Simulation summary

formula  space group  method  titanium 3d density of states at the Fermi energy per eV per titanium atom  carbon 2p density of states at the Fermi energy per eV per carbon atom  nitrogen 2p density of states at the Fermi energy per eV per nitrogen atom
Ti9C2N4  #165  r²SCAN  0.99  0.13  0.086